Computed values

Q: What does r2SCAN+U and HSE06 give for MnBa2O4 (I4/mmm)?
A: The wavenumber of the most intense infrared band is 54 cm⁻¹, the integrated molar absorption coefficient of the strongest IR band is 6783 km/mol, the infrared intensity sum is 10454 km/mol and the highest infrared-active longitudinal optical mode frequency is 615 cm⁻¹.

Task: estimate the r2SCAN and HSE06 result for IrInLaO6 (P-31c).
Answer: wavenumber of the most intense infrared band 466 cm⁻¹, integrated molar absorption coefficient of the strongest IR band 3836 km/mol, infrared intensity sum 11224 km/mol and highest infrared-active longitudinal optical mode frequency 705 cm⁻¹

Task: estimate the r2SCAN meta-GGA result for Sm2OS2 (P21/c).
Answer: wavenumber of the most intense infrared band 421 cm⁻¹, integrated molar absorption coefficient of the strongest IR band 441 km/mol, infrared intensity sum 3404 km/mol and highest infrared-active longitudinal optical mode frequency 481 cm⁻¹

Q: What does r2SCAN meta-GGA give for IrN2 (P21/c)?
A: The wavenumber of the most intense infrared band is 848 cm⁻¹, the integrated molar absorption coefficient of the strongest IR band is 198 km/mol, the infrared intensity sum is 588 km/mol and the highest infrared-active longitudinal optical mode frequency is 860 cm⁻¹.

Q: What does r2SCAN+rVV10 and r2SCAN give for monoclinic potassium hexachlorotellurate?
A: The wavenumber of the most intense infrared band is 236 cm⁻¹, the integrated molar absorption coefficient of the strongest IR band is 464 km/mol, the infrared intensity sum is 1699 km/mol and the highest infrared-active longitudinal optical mode frequency is 299 cm⁻¹.

Task: estimate the r2SCAN+U and HSE06 result for potassium hexafluorocobaltate(III) (K3CoF6) (C2/m).
Answer: wavenumber of the most intense infrared band 484 cm⁻¹, integrated molar absorption coefficient of the strongest IR band 432 km/mol, infrared intensity sum 2017 km/mol and highest infrared-active longitudinal optical mode frequency 556 cm⁻¹

Q: What does r2SCAN meta-GGA give for β-lanthanum pentaborate?
A: The wavenumber of the most intense infrared band is 963 cm⁻¹, the integrated molar absorption coefficient of the strongest IR band is 2011 km/mol, the infrared intensity sum is 14601 km/mol and the highest infrared-active longitudinal optical mode frequency is 1488 cm⁻¹.

Task: estimate the r2SCAN+U and HSE06 result for GaNiO3 (P-1).
Answer: wavenumber of the most intense infrared band 585 cm⁻¹, integrated molar absorption coefficient of the strongest IR band 829 km/mol, infrared intensity sum 3180 km/mol and highest infrared-active longitudinal optical mode frequency 715 cm⁻¹